Calculated properties

* riotintoite (Al(SO$_{4}$)(OH)·3H$_{2}$O): r²SCAN+rVV10 shifted to the HSE06 gap onset of direct absorption at 1 per μm 8.75 eV, theoretical onset above band gap 1.10 eV, onset of direct absorption at 10 per μm 9.46 eV, direct absorption at 589 nm 0.00 per μm, efficiency of an ideal solar cell 0.5 μm thick by direct absorption 0.0 %